Calculated properties

Within r2SCAN meta-GGA, hexagonal Cu3GeTe2 (No. 194) is found to have a total magnetic moment per formula unit of 0.00 μB.

Within r2SCAN meta-GGA, hexagonal Mn5Ge3B (No. 193) is found to have a total magnetic moment per formula unit of 13.19 μB.

orthorhombic GaFe (No. 63) was studied in WC (remark: not the ground state), where its total magnetic moment per formula unit equals 1.91 μB.

rhombohedral TaAs6O12 (No. 148) was studied in r2SCAN meta-GGA, where its total magnetic moment per formula unit equals 0.00 μB.